r2SCAN run on MnCoGa₂ [I4/mmm] finished: density = 8.00 g/cm3, cohesive energy (E_coh) = 3.54 eV/atom, density of states at the Fermi energy = 0.26 per eV per atom
r2SCAN run on Sr4CuO5 [Cmcm] finished: density = 5.10 g/cm3, formation energy with respect to competing phases = 29 meV per atom, cohesive energy (E_coh) = 5.08 eV/atom
r2SCAN run on VO(PO4) [Pnma] finished: density = 2.79 g/cm3, formation energy with respect to competing phases = 18 meV per atom, cohesive energy (E_coh) = 5.59 eV/atom
r2SCAN run on LiGa₂Ge [Fm3̄m] finished: density = 5.153 g/cm3, mean nearest-neighbor separation = 2.841 Å, length of lattice vector a = 6.560 Å, average nearest-neighbor distance at the 8-coordinate Ga site = 2.841 Å
r2SCAN run on USiB [P6₃/mmc], no spin finished: density = 10.66 g/cm3, cohesive energy (E_coh) = 5.77 eV/atom, density of states at the Fermi energy = 1.696 per eV per atom
r2SCAN run on KFe(CO₃)₂ [R3̄] finished: density = 2.93 g/cm3, formation energy with respect to competing phases = -57 meV per atom, cohesive energy (E_coh) = 5.45 eV/atom
r2SCAN+rVV10 run on CsGaSbBr₇ [P2₁/m] finished: density = 4.20 g/cm3, formation energy with respect to competing phases = 8 meV per atom, cohesive energy (E_coh) = 2.80 eV/atom
r2SCAN run on Ag₇Ge₂Cl₁₁ [C2/m] finished: density = 4.56 g/cm3, formation energy with respect to competing phases = 61 meV per atom, cohesive energy (E_coh) = 2.79 eV/atom
r2SCAN+rVV10 run on SrLaTcN₄ [P2₁] finished: density = 5.28 g/cm3, formation energy with respect to competing phases = -39 meV per atom, cohesive energy (E_coh) = 5.58 eV/atom
r2SCAN run on CsPdTlAs2 [Pmma] finished: density = 6.01 g/cm3, formation energy with respect to competing phases = 66 meV per atom, cohesive energy (E_coh) = 2.90 eV/atom
r2SCAN+rVV10 run on Sb₃AsTe₃ [R3m] finished: density = 6.44 g/cm3, formation energy with respect to competing phases = 27 meV per atom, cohesive energy (E_coh) = 2.78 eV/atom, density of states at the Fermi energy = 0.037 per eV per atom
r2SCAN+rVV10 run on InRe3Te4Br2 [C2/m] finished: density = 8.06 g/cm3, cohesive energy (E_coh) = 4.28 eV/atom
r2SCAN run on GdTaGe [P4/nmm] finished: density = 10.62 g/cm3, formation energy with respect to competing phases = -33 meV per atom, cohesive energy (E_coh) = 5.97 eV/atom, density of states at the Fermi energy = 0.24 per eV per atom
r2SCAN run on KAlF4 [P4/mbm] finished: density = 3.03 g/cm3, formation energy with respect to competing phases = -4 meV per atom, cohesive energy (E_coh) = 4.97 eV/atom
r2SCAN run on EuDy₂S₄ [Pnma] finished: density = 6.00 g/cm3, formation energy with respect to competing phases = -23 meV per atom
r2SCAN run on YCdPb [P6₃mc] finished: density = 8.66 g/cm3, cohesive energy (E_coh) = 3.06 eV/atom, density of states at the Fermi energy = 0.371 per eV per atom
vdW-DF3-opt2 run on HgNb₂Te₄ [P3m1] finished: density = 7.57 g/cm3, formation energy with respect to competing phases = 54 meV per atom, density of states at the Fermi energy = 1.05 per eV per atom
r2SCAN run on BaRu₂Ge₂ [P6₂22] finished: density = 7.45 g/cm3, formation energy with respect to competing phases = 15 meV per atom, cohesive energy (E_coh) = 5.00 eV/atom, density of states at the Fermi energy = 0.20 per eV per atom
r2SCAN run on BaBNF₂ [P321] finished: density = 4.20 g/cm3, cohesive energy (E_coh) = 5.98 eV/atom
r2SCAN run on ThNbGe [P4/nmm] finished: density = 9.65 g/cm3, formation energy with respect to competing phases = 4 meV per atom, cohesive energy (E_coh) = 6.02 eV/atom, density of states at the Fermi energy = 0.60 per eV per atom
r2SCAN+rVV10 run on BaNH [I4mm] finished: density = 4.92 g/cm3, formation energy with respect to competing phases = -82 meV per atom, cohesive energy (E_coh) = 3.91 eV/atom
r2SCAN run on HfZrH6 [Pm-3] finished: density = 8.19 g/cm3, formation energy with respect to competing phases = 82 meV per atom, cohesive energy (E_coh) = 3.61 eV/atom, density of states at the Fermi energy = 0.20 per eV per atom
r2SCAN run on KCuPdSe₅ [P2₁/m] finished: density = 5.03 g/cm3, formation energy with respect to competing phases = -20 meV per atom, cohesive energy (E_coh) = 3.18 eV/atom
PBE run on CsAlGe2S6 [P1] finished: density = 3.09 g/cm3, formation energy with respect to competing phases = -22 meV per atom, cohesive energy (E_coh) = 3.76 eV/atom